DFT results

Task: estimate the r²SCAN result for tetragonal BaO2 (I4/mmm).
Answer: unit cell volume 99.54 Å³, number of atoms in the cell 6 and volume per atom 16.59 Å³

Task: estimate the r²SCAN+U result for tetragonal Ac<sub>2</sub>NiO<sub>4</sub> (I4/mmm, no. 139).
Answer: unit cell volume 204.3 Å³ and number of atoms in the cell 14

Q: What does r²SCAN+rVV10 give for SiI2Br (C2/m)?
A: The unit cell volume (Z = 4) is 621.1 Å³.

Q: What does PET-MAD-S 1.6 (machine-learned potential) give for orthorhombic Au<sub>2</sub>Cu (Cmmm, no. 65)?
A: The unit cell volume (12 atoms) is 189.4 Å³.

Q: What does MS0 give for Ir2PdGa3 (P4/mmm)?
A: The unit cell volume is 82.92 Å³ and the number of atoms in the cell is 6.

Q: What does r²SCAN+U give for tetragonal Ca<sub>6</sub>CoCr<sub>5</sub>O<sub>24</sub> (I-4m2, no. 119)?
A: The unit cell volume is 980.6 Å³ and the number of atoms in the cell is 72.

Task: estimate the r²SCAN+U result for trigonal CoTiAs<sub>2</sub>O<sub>6</sub> (P-31c, no. 163).
Answer: unit cell volume (20 atoms) 286.2 Å³ and volume per atom 14.31 Å³

Q: What does r²SCAN give for orthorhombic MgIn<sub>2</sub>ZrN<sub>4</sub> (Pmm2, no. 25)?
A: The unit cell volume is 113.0 Å³ and the number of formula units Z is 1.

Q: What does r²SCAN give for Tl4SnS4 (P-421c)?
A: The unit cell volume (18 atoms) is 565.4 Å³.

Task: estimate the MACE-MPA-0 (machine-learned potential) result for RuPd5 (C2/m).
Answer: unit cell volume 180.8 Å³ and number of formula units Z 2

Q: What does r²SCAN give for trigonal SrZn<sub>2</sub>Bi<sub>2</sub> (P-3m1, no. 164)?
A: The unit cell volume (Z = 1) is 146.2 Å³.

Task: estimate the PET-MAD-S 1.6 (machine-learned potential) result for Cd4S2SeTe (I-4).
Answer: unit cell volume (16 atoms) 455.2 Å³ and volume per atom 28.45 Å³

Task: estimate the HSE06+D3 result for chalcopyrite CdGeAs<sub>2</sub> (I-42d, no. 122).
Answer: unit cell volume 387.8 Å³ and number of formula units Z 4

Task: estimate the PBEsol result for tetragonal BaLaCu<sub>2</sub>Ge<sub>2</sub> (P4mm, no. 99).
Answer: unit cell volume (Z = 1) 135.5 Å³

Task: estimate the r²SCAN result for cubic Pd<sub>3</sub>Ga<sub>7</sub> (Im-3m, no. 229).
Answer: unit cell volume 676.7 Å³, number of atoms in the cell 40 and volume per atom 16.92 Å³

Task: estimate the MACE-MPA-0 (machine-learned potential) result for rhombohedral CdSi<sub>2</sub> (R-3m, no. 166).
Answer: unit cell volume (hexagonal axes, Z = 6) 367.5 Å³

Task: estimate the r²SCAN+U result for monoclinic ZnCr<sub>2</sub>O<sub>6</sub> (C2/m, no. 12).
Answer: unit cell volume (18 atoms) 222.1 Å³

Task: estimate the r²SCAN result for AgIn (Pm-3m).
Answer: unit cell volume 41.44 Å³, number of atoms in the cell 2 and volume per atom 20.72 Å³

Task: estimate the r²SCAN result for hexagonal GeTiO<sub>4</sub> (P6<sub>3</sub>mc, no. 186).
Answer: unit cell volume 270.5 Å³, number of atoms in the cell 12 and volume per atom 22.54 Å³

Q: What does PET-OMat-S (machine-learned potential) give for Cu6In2SnSb (P-6m2)?
A: The unit cell volume is 177.2 Å³ and the number of atoms in the cell is 10.

Task: estimate the PBEsol result for orthorhombic CdSiAs<sub>2</sub> (Pmn2<sub>1</sub>, no. 31).
Answer: unit cell volume 192.8 Å³ and number of atoms in the cell 8

Q: What does PBE give for orthorhombic CdZnSn<sub>2</sub>Sb<sub>4</sub> (Aem2, no. 39)?
A: The unit cell volume is 1105 Å³ and the number of formula units Z is 4.

Task: estimate the HSE06+D3 result for tetragonal In<sub>2</sub>SnSe (I-42d, no. 122).
Answer: unit cell volume (16 atoms) 505.1 Å³

Task: estimate the rev-vdW-DF2 result for rhombohedral Y<sub>3</sub>InTe<sub>6</sub> (R3m, no. 160).
Answer: unit cell volume (hexagonal axes, 30 atoms) 1005 Å³ and volume per atom 33.49 Å³

Q: What does vdW-DF give for orthorhombic In<sub>2</sub>Al<sub>3</sub>P<sub>3</sub>S<sub>3</sub> (Pmm2, no. 25)?
A: The unit cell volume is 272.7 Å³ and the number of atoms in the cell is 11.

Q: What does PET-MAD-S 1.6 (machine-learned potential) give for orthorhombic Zn<sub>3</sub>Se<sub>2</sub>Te (Imm2, no. 44)?
A: The unit cell volume (12 atoms) is 294.7 Å³ and the volume per atom is 24.56 Å³.

Task: estimate the r²SCAN result for monoclinic Mg<sub>2</sub>ZnCdSSe<sub>3</sub> (Cm, no. 8).
Answer: unit cell volume 801.0 Å³ and number of formula units Z 4

Task: estimate the MACE-MPA-0 (machine-learned potential) result for A15 Mo3Al (Pm-3n).
Answer: unit cell volume (Z = 2) 122.6 Å³

Q: What does r²SCAN give for orthorhombic KAg<sub>2</sub>Cu<sub>3</sub>S<sub>3</sub> (Cmcm, no. 63)?
A: The unit cell volume (36 atoms) is 701.6 Å³.

Q: What does PBEsol give for tetragonal ZrSi<sub>2</sub> (I4/mmm, no. 139)?
A: The unit cell volume is 96.36 Å³ and the number of atoms in the cell is 6.

Task: estimate the rVV10 result for orthorhombic Al<sub>2</sub>B<sub>4</sub>N<sub>3</sub>As<sub>3</sub> (Amm2, no. 38).
Answer: unit cell volume 366.2 Å³ and number of atoms in the cell 24

Task: estimate the MACE-MPA-0 (machine-learned potential) result for orthorhombic CoVO<sub>4</sub> (Cmmm, no. 65).
Answer: unit cell volume (Z = 2) 123.5 Å³ and volume per atom 10.29 Å³